Calculated properties

With r²SCAN, we obtain for MgHf2In (#123) a per-atom electron population of the occupied Hf(5d) states of 3.2, a band center ε_5d − EF of occupied Hf states of -1.51 eV, a per-atom electron population of the occupied In(5s) states of 1.2, a band center ε_5s − EF of occupied In states of -6.26 eV, a per-atom electron population of the occupied In(5p) states of 2.8 and a band center ε_5p − EF of occupied In states of -2.58 eV.

Calculations on Zr2CSe (#166) with r²SCAN yield a per-atom electron population of the occupied Zr(4d) states of 2.9, a band center ε_4d − EF of occupied Zr states of -3.55 eV, a per-atom electron population of the occupied C(2p) states of 3.3, a band center ε_2p − EF of occupied C states of -3.62 eV, a per-atom electron population of the occupied Se(4p) states of 4.6 and a band center ε_4p − EF of occupied Se states of -4.71 eV.

Calculations on Ba4AgBi (#15) with r²SCAN yield a per-atom electron population of the occupied Ba(5p) states of 6.0, a band center ε_5p − EF of occupied Ba states of -14.74 eV, a per-atom electron population of the occupied Ag(4d) states of 9.9, a band center ε_4d − EF of occupied Ag states of -4.86 eV, a per-atom electron population of the occupied Bi(6s) states of 1.9 and a band center ε_6s − EF of occupied Bi states of -10.56 eV.

Calculations on Ag4InGa4 (#137) with r²SCAN yield a per-atom electron population of the occupied Ga(4s) states of 1.2, a band center ε_4s − EF of occupied Ga states of -6.56 eV, a per-atom electron population of the occupied Ga(4p) states of 2.3 and a band center ε_4p − EF of occupied Ga states of -3.77 eV.

Calculations on Sr2Pt4Ga3Sb (P-4m2) with r²SCAN yield a per-atom electron population of the occupied Sb(5s) states of 1.6, a band center ε_5s − EF of occupied Sb states of -10.13 eV, a per-atom electron population of the occupied Sb(5p) states of 3.5 and a band center ε_5p − EF of occupied Sb states of -3.95 eV.

With r2SCAN+rVV10, we obtain for KYb(C2O4)2·4H2O (C2/c) a per-atom electron population of the occupied K(3p) states of 6.0, an occupied K 3p band centre relative to the VBM of -10.41 eV, a per-atom electron population of the occupied Yb(5d) states of 1.1, an occupied Yb 5d band centre relative to the VBM of -4.50 eV, a per-atom electron population of the occupied Yb(4f) states of 13 and an occupied Yb 4f band centre relative to the VBM of -1.22 eV.

With r²SCAN, we obtain for ZrMoGe (#62) a per-atom electron population of the occupied Zr(4d) states of 3.1, a band center ε_4d − EF of occupied Zr states of -2.43 eV, a per-atom electron population of the occupied Mo(4d) states of 5.3, a band center ε_4d − EF of occupied Mo states of -2.61 eV, a per-atom electron population of the occupied Ge(4s) states of 1.3 and a band center ε_4s − EF of occupied Ge states of -9.67 eV.

With r²SCAN, we obtain for Ba4GaSi3 (Pmm2) a per-atom electron population of the occupied Si(3p) states of 3.6 and a band center ε_3p − EF of occupied Si states of -2.03 eV.